DFT results

When phosphorus (space group Cmce) is calculated with PBE+D3(BJ), the unit cell volume (8 atoms) is 141.1 Å³.
We ran DFT (r2SCAN) on MoAl5 (space group P6322) and found that its conventional cell volume (Z = 2) is 181.2 Å³.
When Mg16Ni21O40 (space group C2/m) is calculated with r²SCAN+U, the volume of the conventional unit cell (154 atoms) is 1451 Å³.
When hydrogen chloride (space group P63/mcm) is calculated with r²SCAN+rVV10, the unit cell volume is 228.5 Å³ and the number of formula units Z is 6.
We ran hybrid DFT (HSE06) on YDS (space group Fd-3m) and found that its conventional cell volume (88 atoms) is 882.4 Å³ and its volume per atom is 10.03 Å³.
When Ni4SnSb12 (space group Im-3) is calculated with DFT (r2SCAN), the unit cell volume (34 atoms) is 791.9 Å³.
When TiAl5 (space group C2/m) is calculated with hybrid DFT (HSE06), the conventional cell volume (12 atoms) is 194.0 Å³.
We ran DFT (PBE) on lanthanum orthophosphate (space group Cmcm) and found that its cell volume V (24 atoms) is 289.5 Å³ and its volume per atom is 12.06 Å³.
When Ti2Si (space group I4/mcm) is calculated with DFT (PBEsol), the volume of the conventional unit cell (12 atoms) is 181.4 Å³.
When CoPt2Cu2 (space group R3m) is calculated with DFT (PBEsol), the volume of the conventional unit cell (hexagonal axes, 15 atoms) is 194.1 Å³.
We ran hybrid DFT (HSE06) on L21 MnCo2Al (remark: doubtful) and found that its conventional cell volume (Z = 4) is 215.0 Å³.
When PdIn (space group P3m1) is calculated with MACE-MPA-0 (machine-learned potential), the unit cell volume is 80.05 Å³ and the number of atoms in the cell is 4.
We ran r²SCAN+D4 on ZrTe3 (space group C2/m) and found that its cell volume (Z = 4) is 471.5 Å³.
We ran DFT (r2SCAN) on Y6InAgZn4 (space group I4/mmm) and found that its cell volume V is 565.3 Å³, its number of atoms in the cell is 24 and its volume per atom is 23.55 Å³.
When LaAu2Sn2 (space group P21/m) is calculated with BEEF-vdW, the volume of the unit cell is 258.0 Å³ and the number of formula units Z is 2.
We ran TM on ZnNi2Si2 (space group I4/mmm) and found that its unit cell volume (10 atoms) is 130.3 Å³ and its volume per atom is 13.03 Å³.
When MgLaNi2As2 (space group P-3m1) is calculated with DFT (r2SCAN), the unit-cell volume (Z = 1) is 103.9 Å³.
When Mg19Cd5Te23 (space group Amm2) is calculated with r²SCAN+rVV10, the unit cell volume (Z = 2) is 3130 Å³.
We ran MACE-MPA-0 (machine-learned potential) on Sr4MgTi3O10 (space group I-4m2) and found that its conventional cell volume is 493.4 Å³, its number of formula units Z is 2 and its volume per atom is 13.71 Å³.
We ran hybrid DFT (HSE06) on YBiMgGeO6 (space group P21) and found that its unit cell volume is 225.6 Å³ and its number of atoms in the cell is 20.
When SrCu3Ge (space group P4/nmm) is calculated with DFT (r2SCAN), the unit cell volume is 180.5 Å³ and the number of formula units Z is 2.
When Fe11Ti(PO4)8 (space group P1) is calculated with r²SCAN+U, the unit cell volume is 610.0 Å³, the number of atoms in the cell is 52 and the volume per atom is 11.73 Å³.
When cerium oxytelluride (space group I4/mmm) is calculated with DFT (r2SCAN), the volume of the unit cell (10 atoms) is 215.8 Å³.
We ran DFT (PBEsol) on K4Ba4AsP3 (space group P-43m) and found that its volume of the conventional unit cell (12 atoms) is 435.2 Å³.
We ran DFT (PBE) on PbOsPAs (space group P3m1) and found that its unit cell volume is 100.8 Å³ and its number of atoms in the cell is 4.
When Y6Co2Ir (space group C2/m) is calculated with DFT (r2SCAN), the unit cell volume is 855.7 Å³ and the number of atoms in the cell is 36.
We ran DFT (PBE) on Tb2Ni12As7 (space group P-6) and found that its cell volume V is 290.8 Å³ and its number of formula units Z is 1.
When CSi7 (space group R3m) is calculated with DFT (r2SCAN), the volume of the conventional unit cell (hexagonal axes) is 423.7 Å³ and the number of atoms in the cell is 24.
When carbon (space group R-3m) is calculated with DFT (LDA), the volume of the conventional unit cell (hexagonal axes, 12 atoms) is 107.6 Å³.
When In2Ga3P5 (space group I-4m2) is calculated with DFT (PBEsol), the unit cell volume is 442.5 Å³ and the number of formula units Z is 2.
When WRu2Pt (space group P4/mmm) is calculated with DFT (r2SCAN), the unit cell volume is 57.44 Å³ and the number of formula units Z is 1.
When Mo2SSe3 (space group P3m1) is calculated with PBE+D3(BJ), the volume of the conventional unit cell is 114.5 Å³ and the number of formula units Z is 1.